First-principles data

compound, space group, functional, result
layered LiO2Rh, "R-3m, rhombohedral", SCAN, computed band-gap energy 2.08 eV
MoRuTi2, "P4/mmm, tetragonal", r2SCAN meta-GGA, ΔHf -0.45 eV/atom
Au3CaMn4O12, "Im-3, cubic", r2SCAN+U, cell volume per atom 10.7 Å³ per atom
LiNaO4S, "P2_12_12_1, orthorhombic", r2SCAN meta-GGA, net magnetic moment μ 0.00 Bohr magnetons per atom